At the DFT (r2SCAN) level, Au2Ni4Zr3Hf (Amm2) shows a unit cell volume (20 atoms) of 322.3 Å³ and a volume per atom of 16.12 Å³.

According to PET-OMAD-S (machine-learned potential), NbVCN (R3m) has a unit-cell volume (hexagonal axes, Z = 3) of 117.1 Å³.

According to DFT-LDA, FeB (P-6m2) has a volume of the unit cell (2 atoms) of 15.57 Å³ and a volume per atom of 7.784 Å³.

According to DFT (r2SCAN), WNb11Ga3MnO36 (P1) has a volume of the unit cell of 634.4 Å³, a number of formula units Z of 1 and a volume per atom of 12.20 Å³.